First-principles data

r2SCAN+rVV10 gives Bi4Sc5 (space group #87) a Sc 3d orbital occupancy per atom of 1.8, an occupied Sc 3d band center relative to the Fermi level of -1.83 eV, a Bi 6s orbital occupancy per atom of 1.7, an occupied Bi 6s band center relative to the Fermi level of -11.00 eV, a Bi 6p orbital occupancy per atom of 3.9 and an occupied Bi 6p band center relative to the Fermi level of -2.48 eV.
r²SCAN predicts that La6Pt2Sn (space group Immm) has a Sn 5s orbital occupancy per atom of 1.4, an occupied Sn 5s band center relative to the Fermi level of -7.26 eV, a Sn 5p orbital occupancy per atom of 2.9 and an occupied Sn 5p band center relative to the Fermi level of -1.89 eV.
r2SCAN+U gives O7Pu2Rb2 (space group #14) an O 2p orbital occupancy per atom of 4.5 and a centre of gravity of the occupied O 2p states with respect to the top of the valence band of -2.68 eV.
r²SCAN gives CoRhV2 (space group #123) a V 3d orbital occupancy per atom of 3.9, an occupied V 3d band center relative to the Fermi level of -1.95 eV, a Co 3d orbital occupancy per atom of 7.8, an occupied Co 3d band center relative to the Fermi level of -2.11 eV, a Rh 4d orbital occupancy per atom of 8.3 and an occupied Rh 4d band center relative to the Fermi level of -3.52 eV.
r²SCAN predicts that Ag7F12V (space group #148) has an Ag 4d orbital occupancy per atom of 9.9, a centre of gravity of the occupied Ag 4d states with respect to the top of the valence band of -1.55 eV, a V 3d orbital occupancy per atom of 2.7, a centre of gravity of the occupied V 3d states with respect to the top of the valence band of -5.82 eV, a F 2p orbital occupancy per atom of 5.6 and a centre of gravity of the occupied F 2p states with respect to the top of the valence band of -4.67 eV.
r²SCAN gives InO6PtTe (space group #102) a Pt 5d orbital occupancy per atom of 7.6, an occupied Pt 5d band center relative to the Fermi level of -4.63 eV, an In 5s orbital occupancy per atom of 0.5, an occupied In 5s band center relative to the Fermi level of -7.22 eV, an In 5p orbital occupancy per atom of 0.7 and an occupied In 5p band center relative to the Fermi level of -5.74 eV.
r2SCAN+rVV10 gives Sr5Sn2Te2 (space group Cmce) a Te 5p orbital occupancy per atom of 5.4 and a centre of gravity of the occupied Te 5p states with respect to the top of the valence band of -2.95 eV.
r2SCAN+rVV10 predicts that Cs2N2Te7Y6 (space group #12) has a Te 5s orbital occupancy per atom of 1.7, a centre of gravity of the occupied Te 5s states with respect to the top of the valence band of -10.49 eV, a Te 5p orbital occupancy per atom of 4.8 and a centre of gravity of the occupied Te 5p states with respect to the top of the valence band of -1.97 eV.
r²SCAN predicts that CaMg5Sn6 (space group C2/m) has a Sn 5s orbital occupancy per atom of 1.8, an occupied Sn 5s band center relative to the Fermi level of -7.20 eV, a Sn 5p orbital occupancy per atom of 3.4 and an occupied Sn 5p band center relative to the Fermi level of -2.60 eV.
r²SCAN gives CoGa4Rh2Y (space group #166) an Y 4d orbital occupancy per atom of 2.1, an occupied Y 4d band center relative to the Fermi level of -2.10 eV, a Co 3d orbital occupancy per atom of 7.9, an occupied Co 3d band center relative to the Fermi level of -1.91 eV, a Rh 4d orbital occupancy per atom of 8.4 and an occupied Rh 4d band center relative to the Fermi level of -2.78 eV.
r2SCAN+rVV10 gives LaSTeTl (space group #166) a Tl 6s orbital occupancy per atom of 1.8, a centre of gravity of the occupied Tl 6s states with respect to the top of the valence band of -5.00 eV, a Tl 6p orbital occupancy per atom of 1.2, a La 5d orbital occupancy per atom of 1.8, a La 4f orbital occupancy per atom of 0.2 and a centre of gravity of the occupied La 4f states with respect to the top of the valence band of -1.66 eV.
r²SCAN predicts that CaGePd2Si (space group #129) has a Si 3p orbital occupancy per atom of 3.1 and an occupied Si 3p band center relative to the Fermi level of -3.37 eV.
r²SCAN gives V4Mo3Rh (space group Pmmm) a V 3d orbital occupancy per atom of 3.8, an occupied V 3d band center relative to the Fermi level of -2.03 eV, a Mo 4d orbital occupancy per atom of 5.4, an occupied Mo 4d band center relative to the Fermi level of -2.39 eV, a Rh 4d orbital occupancy per atom of 8.2 and an occupied Rh 4d band center relative to the Fermi level of -3.70 eV.
r2SCAN+rVV10 gives Cs4Rb2BiAs (space group P-6m2) a Cs 5p orbital occupancy per atom of 6.0, a centre of gravity of the occupied Cs 5p states with respect to the top of the valence band of -10.06 eV, a Rb 4p orbital occupancy per atom of 6.0, a centre of gravity of the occupied Rb 4p states with respect to the top of the valence band of -12.39 eV, a Bi 6s orbital occupancy per atom of 1.8 and a centre of gravity of the occupied Bi 6s states with respect to the top of the valence band of -8.96 eV.
r²SCAN gives Er5Ge10Rh4 (space group #127) an Er 5d orbital occupancy per atom of 2.1, an occupied Er 5d band center relative to the Fermi level of -2.93 eV, a Rh 4d orbital occupancy per atom of 8.4, an occupied Rh 4d band center relative to the Fermi level of -3.12 eV, a Ge 4s orbital occupancy per atom of 1.4 and an occupied Ge 4s band center relative to the Fermi level of -8.89 eV.
r²SCAN gives Al12BaPt6 (space group #166) a Ba 5p orbital occupancy per atom of 5.9, an occupied Ba 5p band center relative to the Fermi level of -14.17 eV, a Pt 5d orbital occupancy per atom of 9.0, an occupied Pt 5d band center relative to the Fermi level of -4.84 eV, an Al 3p orbital occupancy per atom of 2.2 and an occupied Al 3p band center relative to the Fermi level of -4.37 eV.
r²SCAN predicts that VWIrPt (space group Pmmm) has a Pt 5d orbital occupancy per atom of 8.7 and an occupied Pt 5d band center relative to the Fermi level of -4.65 eV.
r²SCAN predicts that Bi4Pd3 (space group #12) has a Pd 4d orbital occupancy per atom of 9.4, an occupied Pd 4d band center relative to the Fermi level of -3.17 eV, a Bi 6s orbital occupancy per atom of 1.9, an occupied Bi 6s band center relative to the Fermi level of -11.02 eV, a Bi 6p orbital occupancy per atom of 3.1 and an occupied Bi 6p band center relative to the Fermi level of -3.26 eV.
r²SCAN gives PtSSi (space group #198) a Pt 5d orbital occupancy per atom of 8.7, a centre of gravity of the occupied Pt 5d states with respect to the top of the valence band of -3.69 eV, a Si 3p orbital occupancy per atom of 2.5, a centre of gravity of the occupied Si 3p states with respect to the top of the valence band of -3.72 eV, a S 3p orbital occupancy per atom of 4.5 and a centre of gravity of the occupied S 3p states with respect to the top of the valence band of -3.97 eV.
r²SCAN predicts that Ag4AuGa4 (space group #139) has a Ga 4p orbital occupancy per atom of 2.2 and an occupied Ga 4p band center relative to the Fermi level of -4.08 eV.
r2SCAN+rVV10 predicts that AlInSe2 (space group #8) has an In 5s orbital occupancy per atom of 1.7, a centre of gravity of the occupied In 5s states with respect to the top of the valence band of -3.14 eV, an In 5p orbital occupancy per atom of 1.1, an Al 3p orbital occupancy per atom of 1.7, a Se 4p orbital occupancy per atom of 4.6 and a centre of gravity of the occupied Se 4p states with respect to the top of the valence band of -2.90 eV.
r²SCAN predicts that Fe2Ga9La3 (space group #71) has a Ga 4s orbital occupancy per atom of 1.0, an occupied Ga 4s band center relative to the Fermi level of -6.58 eV, a Ga 4p orbital occupancy per atom of 2.1 and an occupied Ga 4p band center relative to the Fermi level of -3.07 eV.
r2SCAN+rVV10 predicts that C6H2ClN3O6 (space group #14) has a N 2p orbital occupancy per atom of 1.9, a centre of gravity of the occupied N 2p states with respect to the top of the valence band of -7.09 eV, a Cl 3p orbital occupancy per atom of 5.0 and a centre of gravity of the occupied Cl 3p states with respect to the top of the valence band of -2.53 eV.
r2SCAN+rVV10 predicts that Ba2MnSe3 (space group #62) has a Ba 5p orbital occupancy per atom of 6.0, a centre of gravity of the occupied Ba 5p states with respect to the top of the valence band of -12.48 eV, a Mn 3d orbital occupancy per atom of 5.4, a centre of gravity of the occupied Mn 3d states with respect to the top of the valence band of -2.56 eV, a Se 4p orbital occupancy per atom of 5.3 and a centre of gravity of the occupied Se 4p states with respect to the top of the valence band of -1.81 eV.